Calculated properties

DFT-r2SCAN predicts that tetragonal GdCuSb2 (space group P4/nmm, #129) has a formation energy of -0.70 eV per atom.
DFT-HSE06 predicts that NaAgIn2S4 (space group P2/m) has a formation energy of -0.74 eV per atom.
DFT-r2SCAN gives monoclinic LiAsSeS (space group Cc, #9) a formation energy of -0.68 eV per atom.
r2SCAN+U gives monoclinic Ba2NiRuO6 (space group C2/m, #12) a formation energy of -2.09 eV per atom.
DFT-r2SCAN gives rhombohedral Sn4SbAsTe4 (space group R-3m, #166) a formation energy of -0.16 eV per atom.
DFT-r2SCAN gives tetragonal KNbSiO5 (space group P41, #76) a formation energy of -2.87 eV per atom.
DFT-r2SCAN gives hexagonal TlScO2 (space group P63/mmc, #194) a formation energy of -2.56 eV per atom.
DFT-PBE predicts that hexagonal BaAlSi (space group P-6m2, #187) has a formation energy of -0.39 eV per atom.
revPBE gives beta-AlGaO3 (remark: doubtful: it includes the strain energy of another functional's geometry) a formation energy of -2.15 eV per atom.
DFT-r2SCAN predicts that tetragonal Ba2Mn4GeP3 (space group P4mm, #99) has a formation energy of -0.87 eV per atom.
r2SCAN+rVV10 gives Li2La2Ge2I3 (space group P-3m1) a formation energy of -1.19 eV per atom.
r2SCAN+rVV10 predicts that tetragonal LiBaPt (space group P4/nmm, #129) has a formation energy of -0.59 eV per atom.
DFT-r2SCAN predicts that Hf6Be22B (space group Fm-3m) has a formation energy of -0.20 eV per atom.
DFT-r2SCAN predicts that cubic Ag2O (space group Pn-3m) has a formation energy of -0.15 eV per atom. In experiments on Ag2O (Pn-3m), the formation enthalpy is -7.2 kcal/mol (cubic, 298 K).
DFT (LDA) gives K3Li5S4 (space group P-43m) a formation energy of -1.14 eV per atom.
DFT-PBE gives trigonal PtCuAl (space group P3m1, #156) (remark: doubtful: it includes the strain energy of another functional's geometry) a formation energy of -0.34 eV per atom.